compound, symmetry, system, method, remark, result
NaV(SO4)F2, Pccn, element: Na, PBEsol+U+V (each end's U and V by linear response), -, "average potential vs. Na metal for complete Na removal, calculated with PBEsol+U+V 5.22 V"
Cl2 F4 K2 Ru1, "C2/m, no. 12", -, r2SCAN, -, largest sphere-integrated spin magnetic moment 1.18 μB
orthorhombic Ca2Si, "Pnma, no. 62", "calcium vacancy (VCa), direct coordinates 0.02 0.25 0.18, Wyckoff symbol 4c", r2SCAN with HSE06 band edges, -, acceptor level (0/-1) above E_v 0.01 eV; acceptor level (0/-1) below E_c 0.70 eV; double acceptor level (-1/-2) above E_v 0.04 eV; double acceptor level (-1/-2) below E_c 0.67 eV
C19H19NO, Cc, -, r2SCAN+rVV10 shifted to the HSE06 gap, -, static refractive index n(0) 1.75; electronic dielectric constant 3.05; real part of the complex refractive index at 589 nm 1.78; long-wavelength refractive-index anisotropy 0.152; birefringence at a wavelength of 589 nm 0.171; Abbe number (ν_d) 29
Al1 F7 Mn1, "Pmmn, no. 59", -, r2SCAN+U, -, theoretical density 2.61 g/cm³; ΔE vs. competing phases 24 meV per atom
Hf1 Sb5 Y3, "P63/mcm, no. 193", -, r2SCAN+rVV10, -, imaginary part of the interband dielectric function at 3 eV 17; imaginary part of the interband dielectric function at 5 eV 9.5
Lu1 Pt1 Sn1, "P-62m, no. 189", -, r2SCAN, -, Lu 5d PDOS at E_F (states/eV/Lu atom) 0.33; Lu 4f PDOS at E_F (states/eV/Lu atom) 0.001; Pt 5d PDOS at E_F (states/eV/Pt atom) 0.15; Sn 5s PDOS at E_F (states/eV/Sn atom) 0.027; Sn 5p PDOS at E_F (states/eV/Sn atom) 0.19
hexagonal GeO2, -, fluorine–hafnium defect pair (FO–HfGe), PBE0, F_O–Hf_Ge(-1) has rearranged away from the named sites, pairing energy (> 0 is attractive) for F_O[-1] + Hf_Ge[0] → (F_O-Hf_Ge)[-1] 0.46 eV
S3 Si1 Sr1, "C2/m, no. 12", -, HSE06, -, "calculated smallest direct band-gap energy E_g,dir 4.00 eV; calculated electronic band gap E_g with SOC included 3.63 eV"
Ca1 Hf1 Ir1, "P4/nmm, no. 129", -, r2SCAN, "metallic, and in good metals electrons carry most of the heat", "B/G 4.16; v_l 3.23 km s⁻¹; transverse sound velocity 1.38 km s⁻¹; average sound velocity 1.56 km s⁻¹; T_Debye 160 K; κ_L,min 0.40 W m⁻¹ K⁻¹"
A15 Ta3Sn, -, -, PBEsol+SOC, -, superconducting gap Δ 4.3 meV; relative spread of the superconducting gap 21 %; London magnetic penetration depth 98 nm; superconducting coherence length 3.4 nm; γ (with electron-phonon mass enhancement) 54 mJ/(K² mol of formula units); sum of the spin-up and spin-down DOS at the Fermi energy 1.84 per eV per atom
Au4InBi, F-43m, -, r2SCAN, -, Fermi-level density of states 0.32 per eV per atom
Rb2Hg3Br8, C2/m, -, r2SCAN+rVV10, -, Rb 4p electron count per atom (filled states) 6.0; centroid of the occupied Rb 4p PDOS (E_VBM = 0) -9.22 eV; Hg 5d electron count per atom (filled states) 9.9; centroid of the occupied Hg 5d PDOS (E_VBM = 0) -5.48 eV; Br 4p electron count per atom (filled states) 5.6; centroid of the occupied Br 4p PDOS (E_VBM = 0) -1.20 eV
Fe1 Ta1 Zr2, "P4mm, no. 99", -, r2SCAN, -, imaginary part of the interband dielectric function at 3 eV 17; imaginary part of the interband dielectric function at 5 eV 10
Cu1 Nb5 Pt4, "P4/mmm, no. 123", -, r2SCAN, -, volume per atom 16 Å^3/atom
Ca1 Se2, "I4/mcm, no. 140", -, r2SCAN, without LO-TO splitting, highest Γ-point phonon frequency 269 cm-1